Formula	Space group	Theory	Result
Ag3PdGaO4	P2_1/m	r2SCAN	unit cell volume (Z = 8) 946.8 Å³
Ca2Sn	P63/mmc	r²SCAN+rVV10	unit cell volume (6 atoms) 177.6 Å³
cristobalite-like germanium(IV) selenide	I-42d	r²SCAN+rVV10	unit cell volume (Z = 4) 323.5 Å³
YNiO3 (yttrium nickelate)	Pnma	r2SCAN	unit cell volume 210.0 Å³; number of formula units Z 4
Ca2Ni2CN	P4/mmm	r²SCAN+rVV10	unit cell volume (6 atoms) 91.44 Å³
BaPdInSi2	I4mm	SevenNet-l3i5 (machine-learned potential)	unit cell volume (10 atoms) 225.2 Å³; volume per atom 22.52 Å³
Mn4BAs2	P-62m	PBE	unit cell volume 262.5 Å³; number of formula units Z 3; volume per atom 12.50 Å³
Pt2BeGa	Fm-3m	PBEsol	unit cell volume 209.9 Å³; number of formula units Z 4
Ti3ZnN	Cmcm	r²SCAN+rVV10	unit cell volume 268.0 Å³; number of atoms in the cell 20
YI3 (yttrium(III) iodide)	R-3	HSE06+D3	unit cell volume (hexagonal axes) 1074 Å³; number of atoms in the cell 24
Au4TeSe5	I4/m	r2SCAN	unit cell volume 427.0 Å³; number of formula units Z 2
PSe2	C2/m	r²SCAN+rVV10	unit cell volume (Z = 8) 565.9 Å³
MoAlN2	I4_1/amd	r2SCAN	unit cell volume (16 atoms) 148.9 Å³
Ga3N2P	Amm2	r²SCAN+D3(BJ)	unit cell volume 337.0 Å³; number of formula units Z 4; volume per atom 14.04 Å³
Mn2CoSi	P4/nmm	r2SCAN	unit cell volume (Z = 2) 90.00 Å³
GaSnTaO6	Pbcn	HSE06	unit cell volume (36 atoms) 396.4 Å³